crystal, symmetry, functional, result
Mg3 S2 Se1, "Cm, #8", PBEsol, unit cell volume (Z = 4) 568.4 Å³
Al1 In5 N7 Y1, "R3m, #160", PET-OMAD-S (machine-learned potential), unit cell volume (hexagonal axes) 512.8 Å³; number of atoms in the cell 42; volume per atom 12.21 Å³
Hg1 Mg4 O5, "I4/m, #87", PET-MAD-S 1.6 (machine-learned potential), unit cell volume (20 atoms) 210.0 Å³
B1 HfC, -, PBE, unit cell volume 100.7 Å³; number of atoms in the cell 8
S2 Sn1 Ta1, "P6₃/mmc, #194", PET-MAD-S 1.6 (machine-learned potential), unit cell volume (Z = 2) 168.9 Å³; volume per atom 21.11 Å³
Cu3 N1 Pd1, "Pm3̄m, #221", SevenNet-l3i5 (machine-learned potential), unit cell volume 58.33 Å³; number of formula units Z 1
Cd1 Na1 Sb1, "Pnma, #62", SevenNet-0 (machine-learned potential), unit cell volume 336.7 Å³; number of atoms in the cell 12; volume per atom 28.06 Å³
In1 N1 Zr2, "R3m, #160", MS-B86bl, "unit cell volume (hexagonal axes, Z = 3) 209.8 Å³"
La1 Ni1 Si1, "Fdd2, #43", HSE06, unit cell volume 487.7 Å³; number of formula units Z 8
IrRh, R-3m, BEEF-vdW, "unit cell volume (hexagonal axes, 6 atoms) 86.59 Å³"
Ir2 Ni1 W1, "I4/mmm, #139", vdW-DF2, unit cell volume (Z = 2) 120.7 Å³
Ca6Ni3PdRh2, Immm, PET-OMat-S (machine-learned potential), unit cell volume 488.6 Å³; number of atoms in the cell 24